[PET-MAD-S 1.6 (machine-learned potential)] monoclinic HfNb₂MoC₄ [C2/m]: unit cell volume = 179.9 Å³, number of formula units Z = 2, volume per atom = 11.24 Å³
[WC] Hg4ZnSe2Te3 [R3m]: volume of the conventional unit cell (hexagonal axes) = 957.6 Å³, number of atoms in the cell = 30
[r²SCAN+rVV10] monoclinic K₂CeScS₄ [P2/m]: cell volume = 203.0 Å³, number of atoms in the cell = 8
[PBE+U] hexagonal Li₅Ag₃CrO₆ [P6₃cm]: unit cell volume (Z = 2) = 355.2 Å³
[MACE-MPA-0 (machine-learned potential)] monoclinic CoAl₂Ge₂ [C2/m]: unit-cell volume = 312.7 Å³, number of atoms in the cell = 20
[r2SCAN] cubic HfPd₃ [Pm3̄m]: unit-cell volume (4 atoms) = 62.92 Å³
[r²SCAN+D3(BJ)-ATM] monoclinic AlGaP₂O₈ [C2]: unit-cell volume = 329.4 Å³, number of atoms in the cell = 24, volume per atom = 13.73 Å³
[WC] cubic K₂TaBr₆ [Fm3̄m]: volume of the unit cell (Z = 4) = 1094 Å³, volume per atom = 30.38 Å³